Simulation summary

formula, space group, case, functional, remark, result
double perovskite Ba2YSbO6, -, electrons in the conduction band, HSE06+SOC, -, highest power factor over relaxation time (300 K) 6.9 ×10¹⁰ W/(m K² s); highest power factor over relaxation time (600 K) 25 ×10¹⁰ W/(m K² s); highest power factor over relaxation time (900 K) 48 ×10¹⁰ W/(m K² s)
double perovskite La2ZnTiO6, -, holes, r2SCAN+SOC, -, highest power factor over relaxation time (300 K) 19 ×10¹⁰ W/(m K² s); highest power factor over relaxation time (600 K) 45 ×10¹⁰ W/(m K² s); highest power factor over relaxation time (900 K) 56 ×10¹⁰ W/(m K² s)
Cd3ZnO4, Cmmm, holes, r2SCAN+SOC, "The undoped crystal's own electrons and holes change the coefficient by 10 μV/K or more up to 10¹⁹ per cm³ at 300 K, up to 10²⁰ at 600 K and up to 10²⁰ at 900 K, and the second set's often at heavier doping and lower temperature too. Those values, of which some even have their sign reversed, hang on the gap, and on giving electrons and holes the same relaxation time. r2SCAN usually makes a gap too narrow. HSE06 gives these bands a gap of 0.92 eV", highest power factor over relaxation time (300 K) 35 ×10¹⁰ W/(m K² s); highest power factor over relaxation time (600 K) 90 ×10¹⁰ W/(m K² s); highest power factor over relaxation time (900 K) 130 ×10¹⁰ W/(m K² s)
monoclinic As2Te3, -, holes, HSE06+SOC, -, "highest power factor over relaxation time (with a coefficient of at least 100 microvolt per K, 300 K) 8.6 ×10¹⁰ W/(m K² s)"